Simulation summary

DFT (PBEsol) predicts that Ga1 Li1 S2 in I4̄2d has a unit cell volume of 315.4 Å³ and a number of formula units Z of 4.

r2SCAN0 gives Al1 Na5 O4 in Pbca a volume of the conventional unit cell of 1032 Å³ and a number of formula units Z of 8.

r2SCAN+rVV10 gives Ce2 Rb1 S4 in Pnma a cell volume V of 775.9 Å³ and a number of formula units Z of 4.

DFT (PBE) gives Ge a unit-cell volume (8 atoms) of 193.3 Å³ and a volume per atom of 24.17 Å³.